Computed values

formula & symmetry & method & result \\
\hline
ZrAu6In & Pmm2 & r²SCAN & density of states at the Fermi energy 0.40 per eV per atom \\
NbCr3Ga2C2 & P3m1 & r²SCAN & wavelength at the reflectance minimum 700 nm; reflectance at the dip 48 % \\